Computed values

Within r2SCAN meta-GGA, Ba2PbB6O12 (No. 167) is found to have a root-mean-square displacement of Ba along one axis at 0 K of 0.040 Å, a root-mean-square displacement of Pb along one axis at 0 K of 0.036 Å, a root-mean-square displacement of B along one axis at 0 K of 0.059 Å and a root-mean-square displacement of O along one axis at 0 K of 0.066 Å.
Within r2SCAN meta-GGA, CsRb2PdF5 (No. 127) is found to have a root-mean-square displacement of Cs along one axis at 0 K of 0.051 Å, a root-mean-square displacement of Rb along one axis at 0 K of 0.050 Å, a root-mean-square displacement of Pd along one axis at 0 K of 0.041 Å and a root-mean-square displacement of F along one axis at 0 K of 0.077 Å.
Within r2SCAN meta-GGA, Sc6Sn2O (No. 164) is found to have a root-mean-square displacement of Sc along one axis at 0 K of 0.047 Å, a root-mean-square displacement of Sn along one axis at 0 K of 0.037 Å and a root-mean-square displacement of O along one axis at 0 K of 0.058 Å.
Within r2SCAN+rVV10, elpasolite Cs2LiYCl6 (No. 225) is found to have a root-mean-square displacement of Cs along one axis at 0 K of 0.050 Å, a root-mean-square displacement of Li along one axis at 0 K of 0.108 Å, a root-mean-square displacement of Y along one axis at 0 K of 0.042 Å and a root-mean-square displacement of Cl along one axis at 0 K of 0.065 Å.
K2AuP (No. 63) was studied in r2SCAN+rVV10, where its root-mean-square displacement of K along one axis at 0 K equals 0.067 Å, its root-mean-square displacement of Au along one axis at 0 K equals 0.041 Å and its root-mean-square displacement of P along one axis at 0 K equals 0.056 Å.
AgMn2InTe4 (No. 121) was studied in r2SCAN+rVV10, where its root-mean-square displacement of Ag along one axis at 0 K equals 0.054 Å, its root-mean-square displacement of Mn along one axis at 0 K equals 0.054 Å, its root-mean-square displacement of In along one axis at 0 K equals 0.045 Å and its root-mean-square displacement of Te along one axis at 0 K equals 0.044 Å.
Within r2SCAN+U, PtCrSbO6 (No. 102) is found to have a root-mean-square displacement of Pt along one axis at 0 K of 0.023 Å, a root-mean-square displacement of Cr along one axis at 0 K of 0.034 Å, a root-mean-square displacement of Sb along one axis at 0 K of 0.027 Å and a root-mean-square displacement of O along one axis at 0 K of 0.052 Å.
LaPtSbO6 (No. 149) was studied in r2SCAN meta-GGA, where its root-mean-square displacement of La along one axis at 0 K equals 0.034 Å, its root-mean-square displacement of Pt along one axis at 0 K equals 0.026 Å, its root-mean-square displacement of Sb along one axis at 0 K equals 0.030 Å and its root-mean-square displacement of O along one axis at 0 K equals 0.055 Å.
CaNiPt3O8 (No. 166) was studied in r2SCAN+U, where its root-mean-square displacement of Ca along one axis at 0 K equals 0.050 Å, its root-mean-square displacement of Ni along one axis at 0 K equals 0.040 Å, its root-mean-square displacement of Pt along one axis at 0 K equals 0.026 Å and its root-mean-square displacement of O along one axis at 0 K equals 0.050 Å.
krieselite (Al2GeO4F2) was studied in r2SCAN meta-GGA, where its root-mean-square displacement of Al along one axis at 0 K equals 0.042 Å, its root-mean-square displacement of Ge along one axis at 0 K equals 0.032 Å, its root-mean-square displacement of O along one axis at 0 K equals 0.050 Å and its root-mean-square displacement of F along one axis at 0 K equals 0.056 Å.
Within r2SCAN+U, Mg2NiTa2O8 (No. 15) is found to have a root-mean-square displacement of Mg along one axis at 0 K of 0.050 Å, a root-mean-square displacement of Ni along one axis at 0 K of 0.040 Å, a root-mean-square displacement of Ta along one axis at 0 K of 0.027 Å and a root-mean-square displacement of O along one axis at 0 K of 0.053 Å.
Within r2SCAN+U, Ni2FeSbO6 (No. 146) is found to have a root-mean-square displacement of Ni along one axis at 0 K of 0.038 Å, a root-mean-square displacement of Fe along one axis at 0 K of 0.038 Å, a root-mean-square displacement of Sb along one axis at 0 K of 0.028 Å and a root-mean-square displacement of O along one axis at 0 K of 0.052 Å.